Computed values

Formula	Symmetry	Theory	Result
monoclinic CuCmS2	P2_1/c	HSE06	theoretical minimum direct band gap 2.19 eV; bandgap calculated with spin–orbit coupling (SOC) 2.17 eV
triclinic C13H11ClN2O2	P-1	r2SCAN+rVV10	theoretical minimum direct band gap 1.83 eV
triclinic CsS3	P-1	HSE06	theoretical minimum direct band gap 2.49 eV; bandgap calculated with spin–orbit coupling (SOC) 2.40 eV
tetragonal K4ZrTe4	P4_2/nmc	HSE06	theoretical minimum direct band gap 2.93 eV; bandgap calculated with spin–orbit coupling (SOC) 2.85 eV; theoretical minimum direct band gap with spin-orbit coupling 2.85 eV
LiMgSbO4	P4122	HSE06	theoretical minimum direct band gap 5.05 eV
tetragonal CrHfTiO6	P4_2nm	HSE06	theoretical minimum direct band gap 1.76 eV; bandgap calculated with spin–orbit coupling (SOC) 1.72 eV
monoclinic Mg2CdSe3	Cc	GW (G0W0@r2SCAN)	theoretical minimum direct band gap 3.55 eV; Z(VBM) 0.78; quasiparticle weight at the conduction band minimum 0.82; bandgap calculated with spin–orbit coupling (SOC) 3.43 eV; theoretical minimum direct band gap with spin-orbit coupling 3.43 eV
Ge(TeO3)2	P21/c	HSEsol	theoretical minimum direct band gap 5.46 eV; bandgap calculated with spin–orbit coupling (SOC) 5.29 eV; ρ_calc 5.30 g/cm3; energy relative to the most stable decomposition products -4 meV per atom